Calculated properties

Task: estimate the GGA-PBEsol result for cubic LaOH (No. 216).
Answer: average high-frequency dielectric constant 4.965, direction-averaged n(0) 2.228 and birefringence n_∥ − n_⊥ relative to the optic axis 0.000

Q: What does r²SCAN give for CsAcTe2 (R-3m)?
A: The average high-frequency dielectric constant is 5.004, the direction-averaged n(0) is 2.237 and the birefringence n_∥ − n_⊥ relative to the optic axis is -0.221.

Q: What does GGA-PBEsol give for Nowotny–Juza LiZnAs (at 3 GPa) (remark: doubtful)?
A: The average high-frequency dielectric constant is 11.86 and the direction-averaged n(0) is 3.444.

Task: estimate the AK13 result for zircon-type ScVO₄.
Answer: average high-frequency dielectric constant 4.649, direction-averaged n(0) 2.156 and birefringence n_∥ − n_⊥ relative to the optic axis 0.198

Task: estimate the r²SCAN result for monoclinic Ba₃Sr₃P₃I₂Cl (No. 8).
Answer: average high-frequency dielectric constant 5.069 and direction-averaged n(0) 2.251

Task: estimate the GGA-PBEsol result for rhombohedral lithium iridium selenide (LiIrSe₂) (No. 166) (remark: doubtful).
Answer: average high-frequency dielectric constant 14.17 and direction-averaged n(0) 3.765

Q: What does r²SCAN give for monoclinic cesium thallium indium iodide (CsTlIn₂I₄) (No. 10) (uniaxial strain ∥ [010]: +1%)?
A: The average high-frequency dielectric constant is 4.710 and the direction-averaged n(0) is 2.170.

Q: What does GGA-PBEsol give for monoclinic Sr₂GeSe₄ (No. 11) (lattice fixed to that of Sr₂GeS₄) (remark: doubtful)?
A: The average high-frequency dielectric constant is 7.446 and the direction-averaged n(0) is 2.729.

Q: What does r²SCAN+D3(BJ)-ATM give for monoclinic magnesium mercury zinc sulfide (Mg₂Hg₂ZnS₅) (No. 8)?
A: The average high-frequency dielectric constant is 5.606 and the direction-averaged n(0) is 2.368.

Q: What does r²SCAN+D3(BJ)-ATM give for orthorhombic ordered In₀.₇₅Ga₀.₂₅P (No. 38) (remark: doubtful)?
A: The average high-frequency dielectric constant is 8.977 and the direction-averaged n(0) is 2.996.

Q: What does DFT-LDA give for trigonal CsPbO₆I (No. 149) (at 10 GPa)?
A: The average high-frequency dielectric constant is 3.656 and the direction-averaged n(0) is 1.912.

Task: estimate the GGA-PBEsol result for orthorhombic Ba₃Br₂Cl₄ (No. 38).
Answer: average high-frequency dielectric constant 3.504 and direction-averaged n(0) 1.872